Compound  Symmetry  Method  Bulk modulus B [GPa]
AgIr5S8  F-43m, cubic  r²SCAN  133
Zr2MoAu  P4/mmm  PET-MAD-S 1.6 (machine-learned potential)  119
Pd3Sc4Sn  R-3m, rhombohedral  r²SCAN  108
BF6InV  P1, triclinic  r²SCAN+U+rVV10  13